DFT results

r²SCAN+D4 gives HfSeS (P3m1) a crystallographic density D_x of 6.61 g/cm3 and a decomposition energy (negative if stable) of 2 meV/atom. r²SCAN+rVV10 gives amorphous 80SnO2·14ZrO2·6ZnO (remark: a learned potential made the glass) a mass density ρ_m of 6.36 g/cm3. DFT-r2SCAN predicts that Fe3Ni12Zn (P4/mmm) has a crystallographic density D_x of 8.95 g/cm3, a decomposition energy (negative if stable) of 0 meV/atom, a cohesion energy of 4.59 eV atom⁻¹ and an electronic density of states at the Fermi level N(E_F) of 0.48 per eV per atom. In experiments on V3O7 (C2/c), the density is 3.61 g/cm³. r²SCAN+D4 predicts that trivanadium heptoxide (P2_1/c) has a crystallographic density D_x of 2.89 g/cm3 and a decomposition energy (negative if stable) of 43 meV/atom. As measured, Rb2Ge2S5 (monoclinic) has a density of 3.11 g/cm³ (calculated from lattice parameters, X-ray). r²SCAN+rVV10 gives Rb2Ge2S5 (C2/c) a crystallographic density D_x of 3.09 g/cm3, a decomposition energy (negative if stable) of -39 meV/atom and a cohesion energy of 3.72 eV atom⁻¹. DFT-r2SCAN predicts that MgGeTeO6 (P312) has a crystallographic density D_x of 5.47 g/cm3, a decomposition energy (negative if stable) of -2 meV/atom and a cohesion energy of 4.56 eV atom⁻¹. r²SCAN+rVV10 gives a-Ag17As33S50 (remark: a learned potential made the glass) a mass density ρ_m of 4.26 g/cm3. r²SCAN+U+rVV10 gives Ag2Mn(CO3)2 (R-3) a crystallographic density D_x of 5.20 g/cm3 and a decomposition energy (negative if stable) of 30 meV/atom. r²SCAN+rVV10 predicts that amorphous 18.3Ta2O5·33.1HfO2·24.9TiO2·23.7GeO2 (remark: a learned potential made the glass) has a mass density ρ_m of 6.60 g/cm3. r²SCAN+rVV10 gives amorphous 81SiO2·11.9Al2O3·7.1Y2O3 (remark: a learned potential made the glass) a dens. of 2.772 g/cm3, a Young's modulus E of 81.664 GPa, an average cation coordination of 4.316, a mean bond length of 1.778 Å and a formation energy per atom of -3.101 eV atom⁻¹. DFT-HSE06 predicts that Y2ScAg3S6 (P31m) has a crystallographic density D_x of 4.512 g/cm3, an average nearest-neighbour interatomic distance of 2.560 Å, an a of 6.846 Å, a c of 6.699 Å, an average bond length from Y to its 6 closest atoms of 2.736 Å and an average bond length from Sc to its 6 closest atoms of 2.618 Å. DFT-r2SCAN predicts that Ca3LaO4 (Pm-3m) has a crystallographic density D_x of 4.53 g/cm3, a decomposition energy (negative if stable) of 102 meV/atom, a cohesion energy of 5.77 eV atom⁻¹ and an electronic density of states at the Fermi level N(E_F) of 0.20 per eV per atom. DFT-r2SCAN gives LaAu2ZnAl2 (P-3m1) a crystallographic density D_x of 8.958 g/cm3, an average nearest-neighbour interatomic distance of 2.725 Å, an a of 4.395 Å, a c of 7.227 Å and a ⟨d_NN⟩ (Al site, 10-fold coordination) of 2.924 Å. DFT-PBEsol predicts that Li2PtSi (P4/mmm) has a crystallographic density D_x of 7.56 g/cm3, a decomposition energy (negative if stable) of 304 meV/atom and an electronic density of states at the Fermi level N(E_F) of 0.27 per eV per atom. r²SCAN+rVV10 gives amorphous 93Ta2O5·7Al2O3 (remark: a learned potential made the glass) a dens. of 7.352 g/cm3, a Young's modulus E of 92.049 GPa, an average cation coordination of 5.506, a mean bond length of 1.947 Å and a formation energy per atom of -3.035 eV atom⁻¹. DFT-r2SCAN predicts that Cu2TiSe3 (C2/m) has a crystallographic density D_x of 5.83 g/cm3, a decomposition energy (negative if stable) of -2 meV/atom and a cohesion energy of 4.11 eV atom⁻¹. DFT-r2SCAN predicts that V5Mn (Cmmm) has a crystallographic density D_x of 6.57 g/cm3. r²SCAN+rVV10 gives amorphous 91.3HfO2·8.7Al2O3 (remark: a learned potential made the glass) a mass density ρ_m of 8.78 g/cm3. DFT-r2SCAN gives CsSc2TaO6 (R-3) a crystallographic density D_x of 4.54 g/cm3, a decomposition energy (negative if stable) of 59 meV/atom and a cohesion energy of 6.67 eV atom⁻¹. r²SCAN+rVV10 gives CsScSe2 (R-3m) a crystallographic density D_x of 4.85 g/cm3, a decomposition energy (negative if stable) of -28 meV/atom and a cohesion energy of 4.46 eV atom⁻¹. DFT-r2SCAN gives Ge2ON2 (P63/m) a crystallographic density D_x of 3.73 g/cm3, a decomposition energy (negative if stable) of 41 meV/atom and a cohesion energy of 4.65 eV atom⁻¹. r²SCAN+rVV10 predicts that a-Ge25Sb15Se60 (remark: a learned potential made the glass) has a mass density ρ_m of 4.66 g/cm3. DFT-r2SCAN gives Cu2ZnO4 (I4_1/a) a crystallographic density D_x of 6.30 g/cm3, a decomposition energy (negative if stable) of 71 meV/atom and a cohesion energy of 3.81 eV atom⁻¹. r²SCAN+U gives NaVO2 (R-3m) a crystallographic density D_x of 4.21 g/cm3 and a decomposition energy (negative if stable) of -51 meV/atom.